## SrZrO3 (Pnma), chromium substitutional on zirconium (CrZr)
r²SCAN with HSE06 band edges results
transition level above valence band (+2/+1): 1.33 eV
transition level below conduction band (+2/+1): 3.98 eV
transition level above valence band (+1/0): 1.67 eV
transition level below conduction band (+1/0): 3.64 eV
transition level above valence band (0/-1): 2.21 eV
transition level below conduction band (0/-1): 3.10 eV